{"formula": "CuTiHf", "sg": "P4/nmm", "xc": "DFT-PBEsol", "unit cell volume (6 atoms) [Å³]": 98.36}